Computed values

Zr4FePt (I422), (310) surface by DFT-r2SCAN => surface energy 1.82 J/m²
MgGeP₂ (magnesium germanium phosphide) (I4̄2d, No. 122), (1 0 3) facet by DFT-r2SCAN => surface energy 0.89 J/m²
wurtzite cadmium selenide, silver at the cadmium position, in the growth that favours it most by r2SCAN+rVV10 with HSE06 band edges (remark: further charges may be stable) => formation energy with Fermi level in mid gap 0.65 eV
TiCr₂Mn₃ (P4/mmm, No. 123) by DFT-r2SCAN => mean spins with what they induce (Cr) 2.99 μB
Np3PN6 (Cmc21) by DFT-r2SCAN => nearest neighbours (P–N) 1.65 Å, nearest neighbours (Np–N) 2.16 Å
MoNbSeTe₃ (P3m1, No. 156), on the lattice of MoVSeTe3 by rVV10 => mean distance to the nearest neighbour 2.723 Å, mean distance from the Nb site to its 6 nearest neighbours 2.728 Å
In4Se3S2 (C2/m) by r2SCAN+rVV10 => vibrational free energy (50 K) 24 meV/atom, vibrational free energy (100 K) 18 meV/atom, vibrational free energy (200 K) -6 meV/atom, vibrational free energy (298 K) -42 meV/atom, vibrational free energy (600 K) -196 meV/atom, vibrational free energy (1000 K) -459 meV/atom
Ni3In (P63/mmc), at 16 GPa by r2SCAN+rVV10 => density of states within about 0.2 eV of the Fermi level 0.806 states/eV per atom, spin polarisation near the Fermi level -64.01 %, largest spin moment on one atom 0.305 μB